Simulation summary

Ba₄MgRe₂O₁₂ (R3m, #160) was studied in DFT (r2SCAN), where its Ba 5p orbital occupancy per atom equals 5.9, its band center ε_5p − E_VBM of occupied Ba states equals -10.62 eV, its Re 5d orbital occupancy per atom equals 3.8, its band center ε_5d − E_VBM of occupied Re states equals -4.87 eV, its O 2p orbital occupancy per atom equals 5.0 and its band center ε_2p − E_VBM of occupied O states equals -2.15 eV.

Within DFT (r2SCAN), Nb₄FeGa (P4/mcc, #124) is found to have a Nb 4d orbital occupancy per atom of 4.2, an occupied Nb 4d band center relative to the Fermi level of -1.94 eV, a Fe 3d orbital occupancy per atom of 6.7, an occupied Fe 3d band center relative to the Fermi level of -2.64 eV, a Ga 4s orbital occupancy per atom of 1.0 and an occupied Ga 4s band center relative to the Fermi level of -7.14 eV.

Within DFT (r2SCAN), Sc₃PdZn₃Ge₂ (P6̄2m, #189) is found to have a Sc 3d orbital occupancy per atom of 2.0, an occupied Sc 3d band center relative to the Fermi level of -2.03 eV, a Pd 4d orbital occupancy per atom of 9.4, an occupied Pd 4d band center relative to the Fermi level of -3.47 eV, a Zn 3d orbital occupancy per atom of 10 and an occupied Zn 3d band center relative to the Fermi level of -7.43 eV.

indium oxide (Pnma, #62) was studied in DFT (r2SCAN), where its In 5s orbital occupancy per atom equals 0.6, its band center ε_5s − E_VBM of occupied In states equals -4.66 eV, its In 5p orbital occupancy per atom equals 0.7, its band center ε_5p − E_VBM of occupied In states equals -2.95 eV, its O 2p orbital occupancy per atom equals 4.9 and its band center ε_2p − E_VBM of occupied O states equals -1.88 eV.